First-principles data

- Ir3MoHf4 (I4/mmm, tetragonal): r2SCAN meta-GGA color coordinate L* 77, colour parameter a* -1, colour coordinate b* -1, chroma in the CIE L*a*b* colour space 2
- Sc2Mg3Pd4 (P-3m1): r2SCAN meta-GGA color coordinate L* 74, colour parameter a* 1, colour coordinate b* 9, chroma in the CIE L*a*b* colour space 9
- AlRu5Nb4 (P4/mmm, tetragonal): r2SCAN meta-GGA color coordinate L* 80, colour parameter a* -1, colour coordinate b* -1, chroma in the CIE L*a*b* colour space 2
- InNb3 (P4/mmm, tetragonal): r2SCAN meta-GGA color coordinate L* 82, colour parameter a* -1, colour coordinate b* 6, chroma in the CIE L*a*b* colour space 6
- AlTiRu2 (P4/mmm, tetragonal): r2SCAN meta-GGA color coordinate L* 77, colour parameter a* -2, colour coordinate b* -4, chroma in the CIE L*a*b* colour space 5
- La6Se5 (C2/m, monoclinic): r²SCAN+rVV10 color coordinate L* 65, colour parameter a* 6, colour coordinate b* 13, chroma in the CIE L*a*b* colour space 15
- Pt3NbMg2 (P4/mmm, tetragonal): r2SCAN meta-GGA color coordinate L* 81, colour parameter a* 6, colour coordinate b* 3, chroma in the CIE L*a*b* colour space 7
- TaNbFe2 (P4/mmm): r2SCAN meta-GGA color coordinate L* 78, colour parameter a* 1, colour coordinate b* -1, chroma in the CIE L*a*b* colour space 1
- AuTa2Ti (P4mm, tetragonal): r2SCAN meta-GGA color coordinate L* 78, colour parameter a* 0.00, colour coordinate b* 5, chroma in the CIE L*a*b* colour space 5
- AlCo2Nd2 (Immm, orthorhombic): r2SCAN meta-GGA color coordinate L* 79, colour parameter a* 0.00, colour coordinate b* 1, chroma in the CIE L*a*b* colour space 1
- LaAg4Zn2 (I4/mmm): r2SCAN meta-GGA color coordinate L* 84, colour parameter a* -1, colour coordinate b* 8, chroma in the CIE L*a*b* colour space 8
- IrTiSc (Pnma, orthorhombic): r2SCAN meta-GGA color coordinate L* 72, colour parameter a* 7, colour coordinate b* -3, chroma in the CIE L*a*b* colour space 7
- PtPd5Ca6 (Cmmm, orthorhombic): r2SCAN meta-GGA color coordinate L* 85, colour parameter a* 0.00, colour coordinate b* 16, chroma in the CIE L*a*b* colour space 16
- Rh2ScSb2 (Pmmn, orthorhombic): r2SCAN meta-GGA color coordinate L* 74, colour parameter a* 3, colour coordinate b* 5, chroma in the CIE L*a*b* colour space 6
- Ag2Au3Sn2 (C2/m): r2SCAN meta-GGA color coordinate L* 87, colour parameter a* 0.00, colour coordinate b* 0.00, chroma in the CIE L*a*b* colour space 0.00
- RhTa2Ti (P4mm, tetragonal): r2SCAN meta-GGA color coordinate L* 80, colour parameter a* 3, colour coordinate b* 9, chroma in the CIE L*a*b* colour space 10